Mg₂TeO₅ (No. 15)
functional: r2SCAN
C44: 76.5 GPa
C55: 85.9 GPa
C66: 71.1 GPa
C15: 30.8 GPa
C25: 8.5 GPa
C35: -27.4 GPa

Sr₄ZnTl (No. 123)
functional: PBEsol
lowest zone-center optical phonon frequency (negative if imaginary): 32.51 1/cm

CsScSe4 (P4/nbm)
functional: r2SCAN+rVV10
formation energy relative to the convex hull: 34 meV atom⁻¹
cohesive energy Ec: 3.88 eV/atom
mass density: 5.03 g/cm³

Pd2N2F3 (C2/m)
functional: r2SCAN+rVV10
theoretical bandgap: 0.44 eV

La₂AgZn₅ (No. 63)
functional: r2SCAN
400–700 nm absorption cross section per volume of a sphere in water in the small-particle limit: 20 μm²/μm³
700–1350 nm absorption cross section per volume of a sphere in water in the small-particle limit: 4.6 μm²/μm³

La₄SiO₈ (No. 62)
functional: r2SCAN
ε∞: 3.91
lattice contribution to the permittivity ε_latt: 14.0
refraction index: 1.98
birefringence δ: 0.048
below-gap reflectance: 0.108
electronic part of the polarisability (αel): 23.6 Å³ per formula unit

C₁₃H₈ClNO₃ (No. 2)
functional: r2SCAN+rVV10
me* at 10° from [11̄1̄]: 5.8 m0
me* at 22° from [11̄1]: 22 m0
me* at 19° from [110]: 26 m0

Ba2Pd3PtGa4 (P-4m2)
functional: r2SCAN
spectral width of the hyperbolic regime: 0.00 eV
average interband ε₂ between 800 and 2500 nm: 41

Ca₃PdIn₃Sn₂ (No. 189)
functional: r2SCAN
formation enthalpy: -0.69 eV/atom

HfZrO₄ (No. 7), defect pair of a W substitutional on Hf and H in an interstitial position, long-range-ordered alloy
functional: PBE0
remark: some electrons of W_Hf–H_i(-3) may be the host's own
(3−/2−) triple acceptor level above the valence band: 5.32 eV

KPrTe₂ (101̄4) with a BP (110) overlayer
functional: r2SCAN+rVV10 with HSE06 band edges
remark: 4f levels left out
valence-band offset (BP minus KPrTe₂): -0.33 eV
conduction-band offset (BP minus KPrTe₂): 0.02 eV

WMo (Fd-3m), (100) surface, ending in WMo over WMo
functional: r2SCAN
azimuthally averaged tensile surface stress: 2.6 N/m

VAuAl (P4/nmm)
functional: r2SCAN
mean Bader basin volume V_Bader of V: 13.3 Å3
mean Bader basin volume V_Bader of Au: 23.3 Å3
mean Bader basin volume V_Bader of Al: 9.4 Å3

Hf₂NbO₆ (No. 14)
functional: r2SCAN
remark: the magnetic order is undecided
highest magnetic moment on any atom: 0.47 μB

Al0.8125Ga0.1875P/Al0.625Ga0.375As0.0625P0.9375 on GaP(110)
functional: HSE06 + spin-orbit coupling
conduction-band offset (Al₀.₆₂₅Ga₀.₃₇₅As₀.₀₆₂₅P₀.₉₃₇₅ minus Al₀.₈₁₂₅Ga₀.₁₈₇₅P): 0.107 eV
valence-band offset (Al₀.₈₁₂₅Ga₀.₁₈₇₅P minus Al₀.₆₂₅Ga₀.₃₇₅As₀.₀₆₂₅P₀.₉₃₇₅): -0.179 eV
theoretical Eg(Al₀.₈₁₂₅Ga₀.₁₈₇₅P): 2.195 eV
theoretical Eg(Al₀.₆₂₅Ga₀.₃₇₅As₀.₀₆₂₅P₀.₉₃₇₅): 2.123 eV

Pt₃Cu (No. 166), (101̄0)-oriented surface, 3.9 Å thick film
functional: r2SCAN
workfunction: 5.54 eV